Simulation summary

- Dy4Mg3Co2 (P2/m, No. 10): PBEsol+DMFT at 600 K with a fixed double counting (remark: 4f levels left out) magnetic-ion contribution to the states at the poorer edge of the DMFT gap (0 if there is no gap or a wide band sets it) 0.00 %, electronic heat capacity coefficient by DMFT 24.75 mJ/(mol K²)
- TiMoB2 (Amm2): PBEsol+DMFT at 600 K with a fixed double counting magnetic-ion contribution to the states at the poorer edge of the DMFT gap (0 if there is no gap or a wide band sets it) 0.00 %, electronic heat capacity coefficient by DMFT 1.816 mJ/(mol K²)
- Zr2NbC3 (Immm, No. 71): PBEsol+DMFT at 600 K with a fixed double counting magnetic-ion contribution to the states at the poorer edge of the DMFT gap (0 if there is no gap or a wide band sets it) 0.00 %, electronic heat capacity coefficient by DMFT 3.96 mJ/(mol K²)
- ZrCoGe2 (Pbam), double counting: fixed, bands: r2scan, kelvin: 600: r2SCAN+DMFT at 600 K with a fixed double counting magnetic-ion contribution to the states at the poorer edge of the DMFT gap (0 if there is no gap or a wide band sets it) 0.00 %, electronic heat capacity coefficient by DMFT 10.28 mJ/(mol K²)
- Sc8Ti10N21 (Cm, No. 8), double counting: fixed, bands: r2scan, kelvin: 600: r2SCAN+DMFT at 600 K with a fixed double counting magnetic-ion contribution to the states at the poorer edge of the DMFT gap (0 if there is no gap or a wide band sets it) 0.00 %, electronic heat capacity coefficient by DMFT 8 mJ/(mol K²)
- Ti4PdCu (P4/mmm, No. 123), double counting: fixed, bands: pbesol, kelvin: 600: PBEsol+DMFT at 600 K with a fixed double counting magnetic-ion contribution to the states at the poorer edge of the DMFT gap (0 if there is no gap or a wide band sets it) 0.00 %, electronic heat capacity coefficient by DMFT 6.72 mJ/(mol K²)
- Y4Ni3Zn (Pmm2, No. 25): r2SCAN+DMFT at 600 K with a fixed double counting magnetic-ion contribution to the states at the poorer edge of the DMFT gap (0 if there is no gap or a wide band sets it) 0.00 %, electronic heat capacity coefficient by DMFT 12.72 mJ/(mol K²)
- Co3NiAlSi3 (R3, No. 146), double counting: fixed, bands: r2scan, kelvin: 600: r2SCAN+DMFT at 600 K with a fixed double counting magnetic-ion contribution to the states at the poorer edge of the DMFT gap (0 if there is no gap or a wide band sets it) 0.00 %, electronic heat capacity coefficient by DMFT 2.4 mJ/(mol K²)
- Ti2Mn4NiAl3 (R-3m, No. 166), double counting: fixed, bands: r2scan, kelvin: 600: r2SCAN+DMFT at 600 K with a fixed double counting magnetic-ion contribution to the states at the poorer edge of the DMFT gap (0 if there is no gap or a wide band sets it) 0.00 %, electronic heat capacity coefficient by DMFT 80 mJ/(mol K²)
- Fe2B3 (Cmcm, No. 63), double counting: fixed, bands: pbesol, kelvin: 600: PBEsol+DMFT at 600 K with a fixed double counting magnetic-ion contribution to the states at the poorer edge of the DMFT gap (0 if there is no gap or a wide band sets it) 0.00 %, electronic heat capacity coefficient by DMFT 28.5 mJ/(mol K²)
- VNiSi (P-62m, No. 189), double counting: fixed, bands: pbesol, kelvin: 600: PBEsol+DMFT at 600 K with a fixed double counting magnetic-ion contribution to the states at the poorer edge of the DMFT gap (0 if there is no gap or a wide band sets it) 0.00 %, electronic heat capacity coefficient by DMFT 16.8 mJ/(mol K²)
- Ca4Ni2RhC5 (C2/m): PBEsol+DMFT at 600 K with a fixed double counting magnetic-ion contribution to the states at the poorer edge of the DMFT gap (0 if there is no gap or a wide band sets it) 0.00 %, electronic heat capacity coefficient by DMFT 8.2 mJ/(mol K²)
- TiCoP (Pnma, No. 62): r2SCAN+DMFT at 600 K with a fixed double counting magnetic-ion contribution to the states at the poorer edge of the DMFT gap (0 if there is no gap or a wide band sets it) 0.00 %, electronic heat capacity coefficient by DMFT 1.05 mJ/(mol K²)
- Ti5NbC5 (Cm), double counting: fixed, bands: pbesol, kelvin: 600: PBEsol+DMFT at 600 K with a fixed double counting magnetic-ion contribution to the states at the poorer edge of the DMFT gap (0 if there is no gap or a wide band sets it) 0.00 %, electronic heat capacity coefficient by DMFT 9.71 mJ/(mol K²)
- Th3AuC (Cmcm, No. 63): PBEsol+DMFT at 600 K with a fixed double counting magnetic-ion contribution to the states at the poorer edge of the DMFT gap (0 if there is no gap or a wide band sets it) 0.00 %, electronic heat capacity coefficient by DMFT 9.40 mJ/(mol K²)
- Ni4As3SeS4 (R3, No. 146): PBEsol+DMFT at 600 K with a fixed double counting magnetic-ion contribution to the states at the poorer edge of the DMFT gap (0 if there is no gap or a wide band sets it) 0.00 %, electronic heat capacity coefficient by DMFT 24.5 mJ/(mol K²)